## bcc potassium metal
r²SCAN+rVV10 results
volume of the unit cell (2 atoms): 149.3 Å³
volume per atom: 74.67 Å³

## CeAgGe [P63mc]
GAM results
remark: doubtful: it relaxed to a cell whose proportions differ from the given one's by over 8%
volume of the unit cell (6 atoms): 144.7 Å³

## Li5CuS3 [Amm2]
HSE06 hybrid DFT results
unit-cell volume: 250.7 Å³
number of formula units Z: 2

## SrBi2O4 [C2/m, no. 12]
r²SCAN+rVV10 results
cell volume V: 497.3 Å³
number of atoms in the cell: 28
volume per atom: 17.76 Å³

## Ag2Au6BiSb [C2, no. 5]
r2SCAN meta-GGA results
cell volume V (20 atoms): 390.3 Å³
volume per atom: 19.52 Å³

## Ge3TeSe2 [Cmc21, no. 36]
r²SCAN+rVV10 results
cell volume: 737.3 Å³
number of atoms in the cell: 24

## scheelite-type lead(II) molybdate
r2SCAN meta-GGA results
unit cell volume: 359.8 Å³
number of atoms in the cell: 24

## orthorhombic barium fluoride [Pnma, no. 62]
PET-OMAD-S (machine-learned potential) results
unit cell volume (Z = 4): 211.0 Å³

## K5Mo4O14F [C2/c, no. 15]
r2SCAN meta-GGA results
conventional cell volume (Z = 4): 1594 Å³
volume per atom: 16.60 Å³

## Ag8In [I4/mmm, no. 139]
PET-MAD-S 1.6 (machine-learned potential) results
unit cell volume (18 atoms): 321.5 Å³

## Tb2PdAl3 [Pmna, no. 53]
DFT (PBE) results
cell volume V (12 atoms): 238.1 Å³
volume per atom: 19.84 Å³

## ZnMnSn [P4/nmm, no. 129]
DFT (PBEsol) results
remark: not the ground state
cell volume (Z = 2): 98.23 Å³
volume per atom: 16.37 Å³

## B2PAs [I-42d]
HSE06 hybrid DFT results
unit-cell volume: 200.4 Å³
number of atoms in the cell: 16
volume per atom: 12.52 Å³

## Au3Ga [Pm-3m, no. 221]
DFT (PBE) results
unit-cell volume: 70.69 Å³
number of formula units Z: 1

## Ba2Mg4Si3GeO14 [Pm]
MACE-MPA-0 (machine-learned potential) results
unit cell volume: 357.4 Å³
number of formula units Z: 1
volume per atom: 14.89 Å³

## Ca2InGa2GeSi2O12F [P21/m, no. 11]
r2SCAN meta-GGA results
volume of the unit cell: 495.6 Å³
number of formula units Z: 2
volume per atom: 11.80 Å³